First-principles data

crystal & symmetry & case & theory & energy relative to the unstrained cell [meV/atom] & mean in-plane stress, positive in tension [GPa] \\
\hline
AlGa$_{3}$PSb$_{3}$ & #160 & biaxial ε$_{∥}$ = +0.5%, (0001) plane & PET-OMAD-S (machine-learned potential) & 0.485 & 0.568 \\